First-principles data

At the HSE06 level, the (Si_Hf + La_Hf) complex in Hf1 O2 in Pca21 shows a binding energy (positive if they attract) (Fermi level at mid-gap) of 0.71 eV and a binding energy (positive if they attract) (between neutral defects) of 1.05 eV. At the r2SCAN level, the (Si_C + As_Si) complex in 4H-SiC in P63mc (remark: As_Si–Si_C(+1) can rearrange into a lower defect; As_Si–Si_C can rearrange into a lower defect) shows a binding energy (positive if they attract) (As_Si(+1) + Si_C(0) → As_Si–Si_C(+1)) of 0.68 eV. According to HSE06, the (O_i + Si_N) complex in β-Si3N4 (remark: Si_N–O_i(+3) can rearrange into a lower defect; the host may rearrange around Si_N–O_i(+3); Si_N–O_i can rearrange into a lower defect) has a binding energy (positive if they attract) (Fermi level at the valence band's top) of 4.65 eV.